Computed values

| crystal | space group | functional | volume at 300 K with vibrations by r2SCAN [Å³ per atom] |
|---|---|---|---|
| monoclinic Ca2Ge3O8 | #12 | r2SCAN, at 300 K with vibrations | 11.78 |